DFT results

Compound & Symmetry & Functional & Result \\
\hline
PbGe2Si2 & Imm2, no. 44 & HSE & unit cell volume (Z = 4) 493.6 Å³ \\
Na2SnTeO6 & R3, no. 146 & r2SCAN+D3(BJ)-ATM & conventional cell volume (hexagonal axes) 385.4 Å³; number of formula units Z 3 \\
InAlN2 & P3m1, no. 156 & PET-OMAD-S (machine-learned potential) & volume of the conventional unit cell 51.67 Å³; number of formula units Z 1 \\
MgHfPd2 & Fm-3m, no. 225 & HSE & cell volume V 273.4 Å³; number of formula units Z 4 \\
Li2HgBr4 & Ama2, no. 40 & HSE & volume of the unit cell 845.7 Å³; number of formula units Z 4 \\
Fe2CoNi & Cm & GGA-PBE & unit cell volume 90.96 Å³; number of atoms in the cell 8 \\
BeCdO2 & Pmn21, no. 31 & N12 & volume of the unit cell (Z = 2) 80.92 Å³ \\
SrAu12 & I4/mmm, no. 139 & r²SCAN & unit-cell volume 504.9 Å³; number of atoms in the cell 26 \\
FeSi-type osmium monosilicide & P213, no. 198 & HSE & volume of the conventional unit cell 106.5 Å³; number of formula units Z 4; volume per atom 13.31 Å³ \\
YSnSbO6 & Pna21, no. 33 & r²SCAN & cell volume V 444.2 Å³; number of atoms in the cell 36 \\
GaB2NSb2 & P3m1, no. 156 & GGA-PBEsol & unit cell volume 96.25 Å³; number of atoms in the cell 6 \\
Nb2Mn3Pd & P63/mmc & r²SCAN & cell volume (12 atoms) 163.7 Å³ \\
DySI & R-3m, no. 166 & GGA-PBE & unit-cell volume (hexagonal axes) 621.5 Å³; number of atoms in the cell 18 \\
Sc5Mg2Hf2Ga4B16 & P-6m2, no. 187 & r²SCAN & cell volume V (Z = 1) 331.8 Å³ \\
CaZnGe & P63/mmc, no. 194 & HSE & cell volume 132.2 Å³; number of formula units Z 2 \\
SnGe3 & R3m, no. 160 & GFN1-xTB (tight binding) & unit cell volume (hexagonal axes) 314.3 Å³; number of formula units Z 3 \\